{"compound": "pyrochlore Y2Hf2O7", "space_group": "Fd-3m", "method": "PBE0", "volume of the unit cell (88 atoms) [Å³]": 1141}
{"compound": "YSi (yttrium silicide)", "space_group": "#11", "method": "HSEsol", "volume of the unit cell [Å³]": 84.39, "number of formula units Z": 2}